DFT results

formula	symmetry	case	method	lattice thermal conductivity κL of an individual 100 nm crystallite along the a axis [W/(m K)]	single-grain lattice thermal conductivity κl (b axis, 100 nm grain) [W/(m K)]	lattice thermal conductivity along the c axis within a single 100 nm grain [W/(m K)]
MgGa2Se4	I-4	at 300 K	r2SCAN+rVV10	3.1	3.1	4.7
Ba3MnTa2O9	P-3m1	at T = 600 K	r2SCAN+U	2.3	2.3	1.8
MgHgTe2	Pmn21	at 300 K	r2SCAN+rVV10	0.83	0.40	0.48
InV2O6	P-1	at T = 600 K	r2SCAN+U	2.4	2.0	3.1
Li2In2SiS6	Cc	at T = 600 K	r²SCAN	0.94	0.70	0.99
K2NiVS4	Fddd	at T = 300 K	r2SCAN+rVV10	1.7	0.58	0.43
YGaTeO6	P-31c	at 600 K	r²SCAN	4.3	4.3	3.4
MgCrV(PO4)2F2	P-1	at T = 600 K	r2SCAN+U	3.4	4.6	3.0
CaTa2O3(PO4)2	C2/c	at T = 600 K	r²SCAN	2.0	1.4	1.9
Ba5Bi3	P6_3/mcm	at T = 300 K	r2SCAN+rVV10	0.55	0.55	0.41
PbB4O7	Pmn2_1	at T = 300 K	r²SCAN	4.9	7.9	7.2
Ni2FeNbO6	R3	at T = 300 K	r2SCAN+U	5.4	5.4	5.2